Calculated properties

Cu₂Ga₂SSeTe₂ (C2) by HSE -> average volume per atom 23.9 Å³/atom
BrCu₂I (I-42d) by r2SCAN+rVV10 -> average volume per atom 24.4 Å³/atom
La2PtCu (Amm2), -1.2% biaxial strain in the (100) plane by r²SCAN -> average volume per atom 25.1 Å³/atom
B₄O₁₂Sr₂TiZr (P-1) by r²SCAN -> average volume per atom 11.7 Å³/atom
ClINa₂ (R-3m) by r2SCAN+rVV10 -> average volume per atom 27.0 Å³/atom
BiO₆PtTl (P312) by PET-MAD-S 1.6 (machine-learned potential) -> average volume per atom 13.2 Å³/atom
MgO₃Zr (R3c) by r2SCAN+rVV10 -> average volume per atom 11.4 Å³/atom
K₂NaO₄P (I-4) by GGA-PBEsol -> average volume per atom 15.5 Å³/atom
CrLuMgO₄ (Imma) by r²SCAN -> average volume per atom 11.9 Å³/atom
Ge₄Ni₃RhY₂ (P-4m2) by r²SCAN -> average volume per atom 16.1 Å³/atom
Ni4FeGa5 (P4/mmm) by GGA-PBEsol -> average volume per atom 11.8 Å³/atom
PbCu4Au3O12 (Im-3) by HSE -> average volume per atom 10.4 Å³/atom
Ca₂MgP₃Pd₄ (P-4m2) by r²SCAN -> average volume per atom 17.6 Å³/atom
MnTiO4 (I-4m2) by r2SCAN+U -> average volume per atom 10.9 Å³/atom
BaCu4P2 (R-3m) by r²SCAN -> average volume per atom 16.6 Å³/atom
Cu₄FeNi₃ (C2/m) by r²SCAN -> average volume per atom 11.1 Å³/atom